DFT results

With r²SCAN with HSE06 band edges, we obtain for an oxygen-site vacancy in ordered K1.5Na0.5ThO3 in C2/c (site 8f at 0.15 0.27 0.65, in the growth that favours it most) (remark: further charges may be stable) a defect formation energy with EF halfway between the VBM and CBM of 1.02 eV.
Calculations on vanadium tungsten silicide (V5W5Si6) in Cm with DFT (r2SCAN) yield a K0 of 245 GPa.
With r²SCAN+rVV10, we obtain for PF5 in I4/m a phosphorus electric field gradient (Vzz) of 11.7 ×10²¹ V/m² and an asymmetry parameter η of the P EFG tensor of 0.00.
Calculations on ordered Ga0.75Al0.25N in Pm with DFT (r2SCAN) (remark: without LO-TO splitting) yield a highest Γ-point phonon frequency of 716 1/cm.
With PET-MAD-S 1.6 (machine-learned potential), we obtain for lead zinc sulfide (PbZnS2) in P3m1 an elastic constant C11 of 73.73 GPa, an elastic constant C12 of 33.15 GPa, an elastic constant C13 of 21.28 GPa, an elastic constant C33 of 53.35 GPa and an elastic constant C44 of -30.03 GPa.
Calculations on magnesium cadmium zinc telluride (Mg2CdZn3Te6) in P3m1 with DFT (PBEsol) yield a K0 of 43 GPa.
Calculations on Li6Yb(BO3)3 in P21/c with DFT (r2SCAN) yield an energy separation between the spin-up and spin-down valence band maxima of 0.14 eV and an absolute difference between majority- and minority-spin CBM energies of 4.27 eV.
Calculations on SrAgZn intermetallic in P-6m2 with DFT (r2SCAN) yield a lightness (L*) of 85, a CIE 1976 a* coordinate of 0.00, a CIELAB b* of -5 and a chroma (C*ab) of 5.
With perturbation theory (r²SCAN), we obtain for RbGe3As3 in Pnma (temperature: 300, bands: hse06, carriers: holes, doping: 19) a high-frequency dielectric constant used as input to AMSET of 8.4.
With r²SCAN+rVV10, we obtain for manganese telluride (Mn5Te8) in C2/m a magnitude of the spin contribution to the manganese magnetic moment in the presence of SOC of 4.00 μB, a magnitude of the spin contribution to the tellurium magnetic moment in the presence of SOC of 0.15 μB and a total spin moment (SOC included) of 19.24 μB per formula unit.
With r²SCAN+U+rVV10, we obtain for Mn2IBrCl2 in R3m a B/G of 1.87, a longitudinal sound velocity vL of 3.10 km s⁻¹, a shear wave velocity of 1.73 km s⁻¹, a mean sound velocity vm of 1.93 km s⁻¹, a Debye temperature of 192 K and a κ_min of 0.41 W/m·K.
Calculations on negative charge carriers (e⁻) in chalcopyrite MgSiP2 in I-42d with r²SCAN+SOC yield a maximum PF/τ at 300 K of 5.9 ×10¹⁰ W/(m K² s), a maximum PF/τ at 600 K of 21 ×10¹⁰ W/(m K² s) and a maximum PF/τ at 900 K of 40 ×10¹⁰ W/(m K² s).
With DFT (r2SCAN), we obtain for ordered CaHf0.5Ti0.5O3 in R3 a r2SCAN electronic dielectric constant of 4.61.
With DFT (r2SCAN), we obtain for Ba2Zn3Sn in Fmmm a 5p-projected electron count per Ba site in the occupied bands of 6.0, a Ba 5p-band center vs. EF (occupied states) of -13.91 eV, a 3d-projected electron count per Zn site in the occupied bands of 10, a Zn 3d-band center vs. EF (occupied states) of -7.36 eV, a 5s-projected electron count per Sn site in the occupied bands of 1.8 and a Sn 5s-band center vs. EF (occupied states) of -6.99 eV.
With DFT (r2SCAN), we obtain for TlCeP2S6 in P2_1/c an energy separation between the spin-up and spin-down valence band maxima of 0.84 eV and an absolute difference between majority- and minority-spin CBM energies of 0.81 eV.
With DFT (r2SCAN), we obtain for platinum arsenide (Pt5As) in C2/m a density of states at the Fermi energy of 0.66 per eV per atom.
With r²SCAN+U, we obtain for lithium yttrium uranium fluoride (Li2YUF8) in I-4 a magnetic polarization J of 0.23 T.
With DFT (r2SCAN), we obtain for Ga2AlBP4 in P3m1 (+3% biaxial strain in the (10-10) plane, other dimensions held) a lowest ω_opt(Γ) (< 0 if imaginary) of 77.14 1/cm.
Calculations on F-43m InAs(110) on P63/m Ba4Ta2O9(10-10) with r²SCAN+rVV10 yield a W_sep of 0.642 J/m2, a minimum interfacial distance of 2.15 Å and an interfacial dipole shift of 2.10 eV.
With DFT (r2SCAN), we obtain for Ti3RhAl2N in Fd-3m a N quadrupolar coupling constant CQ (absolute value) of 0.218 MHz and a highest NQR transition frequency for N of 0.164 MHz.
With DFT (r2SCAN), we obtain for W3Co2Al intermetallic in P2_1/m a density of 14.02 g/cm^3, an E_hull (compound itself excluded from the hull) of 89 meV atom⁻¹, an E_coh of 6.25 eV per atom and a total density of states (TDOS) at EF of 0.46 per eV per atom.
With DFT (LDA), we obtain for a (11-20) film of KCuCl2 (about 10 Å thick (on the ordered crystal's own axes)) a calculated minimum direct band gap of 3.013 eV.
Calculations on a (001)-oriented surface of magnesium cobalt iridium boride (Mg2CoIr5B2) in P4/mbm (terminated by Mg2CoB2 over 5 Ir and, on the other side, terminated by 5 Ir over Mg2CoB2) with DFT (r2SCAN) yield a mean surface excess energy per unit area of 2.72 J/m2 and a tensile surface stress averaged over both faces and all in-plane directions of 1.9 N/m.
With PET-OMat-S (machine-learned potential), we obtain for a (110)-oriented surface of cesium beryllium chloride (CsBeCl3) in C2/m (20.9 Å film) a specific surface energy of 0.09 J/m2.
With derived from diffusion Monte Carlo on cohesion (with LDA's fixed nodes) and from the RPA on formation and cohesion (on r²SCAN's orbitals), we obtain for rock-salt SrS in Fm-3m an amount by which the random phase approximation underestimates the cohesive energy of 0.14 eV per atom.
Calculations on Na2Fe(CO3)(PO4) in P2_1/m with r²SCAN+U yield a valence-band hole effective mass at an angle of 11° to the reciprocal axis a* of 28 m_0.
Calculations on bismuth chromium niobium oxide (BiCrNbO6) in Cmm2 with r²SCAN+U yield a 4d-projected electron count per Nb site in the occupied bands of 2.5, a band center ε_4d − E_VBM of occupied Nb states of -4.81 eV, a 2p-projected electron count per O site in the occupied bands of 4.9 and a band center ε_2p − E_VBM of occupied O states of -3.64 eV.
Calculations on Ge2W in I4/mmm with HSE03 yield a DOS within ~0.2 eV of EF of 0.143 states/eV per atom.
In the lab, W (Im-3m) shows a shear modulus of 160.6 GPa (293 K) and a Young's modulus of 410 GPa (wire). With DFT (r2SCAN), we obtain for beta-W a shear elastic modulus of 145 GPa and a Young modulus of 377 GPa.
With derived from HSE06 and from r²SCAN's bands fitted to HSE06's (with spin-orbit coupling), we obtain for beryllium hydride (BeH2) in P4_2/mnm (temperature: 300, bands: hse06, carriers: electrons, doping: 19) a calculated Eg^SOC of 4.42 eV.
Calculations on yttrium americium oxide (YAm2O6) in Immm with DFT (r2SCAN) yield an Y 4d partial density of states at the Fermi level per eV per Y atom of 0.029, an Am 6d partial density of states at the Fermi level per eV per Am atom of 0.022, an Am 5f partial density of states at the Fermi level per eV per Am atom of 1.29 and an O 2p partial density of states at the Fermi level per eV per O atom of 0.20.
Calculations on Ca3In2P4 in Pnnm with DFT (r2SCAN) yield a calculated direct band gap of 1.15 eV.